Simulation summary

When Zn2Pt2Ca in I4/mmm is calculated with r2SCAN meta-GGA, the imaginary part of the interband dielectric function at 3 eV is 7.2 and the imaginary part of the interband dielectric function at 5 eV is 4.8.

We ran PET-MAD-S 1.6 (machine-learned potential) on SnAuCu3Sc in R3m and found that its B_0 is 111 GPa.

We ran B3PW91 on GaB2P3 in P3m1 (P = 8 GPa) and found that its theoretical E_g^dir is 2.607 eV.

We ran r²SCAN+rVV10 on the MgBaSe2(001) surface in Pnma and found that its surface formation energy is 0.64 J/m2.

When EuCdGeS4 in Ama2 is calculated with BEEF-vdW, the formation energy from the elements is -1.00 eV atom⁻¹.

When the (331) surface of InAl3P4 in P-43m is calculated with r2SCAN meta-GGA (remark: may be polar), the surface formation energy is 1.16 J/m2.

We ran HSE06 hybrid DFT on Ga on Hf's site next to Y on Hf's site in HfZrO4 in Pc (an ordered alloy) and found that its magnetic moment (q = -1) is 1 μB and its magnetic moment (q = -2) is 0 μB.

When TcAg2CsCl8 in P-1 is calculated with r²SCAN+rVV10, the Tc–Cl nearest-neighbor distance is 2.35 angstrom, the Ag–Cl nearest-neighbor distance is 2.44 angstrom and the Cs–Cl nearest-neighbor distance is 3.50 angstrom.

When orthorhombic silver chromate is calculated with SCAN, the formation energy from the elements is -1.17 eV atom⁻¹. In experiments on it, the formation enthalpy is -721.3 kJ/mol (orthorhombic, 298 K).

We ran r2SCAN meta-GGA on InIr in C2/m and found that its reflectance at 450 nm is 48 %, its reflectance at 550 nm is 53 %, its reflectance at 633 nm is 55 % and its reflectance at 650 nm is 56 %.

We ran r²SCAN+rVV10 on BiSr5S2F9 in P4mm and found that its density ρ is 4.84 g/cc, its decomposition energy (negative if stable) is 37 meV atom⁻¹ and its E_coh is 5.12 eV atom⁻¹.

When In5IrSr in P4/mmm is calculated with r2SCAN meta-GGA, the partial DOS of Sr 4d states at E_F per eV and Sr atom is 0.34, the partial DOS of Ir 5d states at E_F per eV and Ir atom is 0.33, the partial DOS of In 5s states at E_F per eV and In atom is 0.036 and the partial DOS of In 5p states at E_F per eV and In atom is 0.23.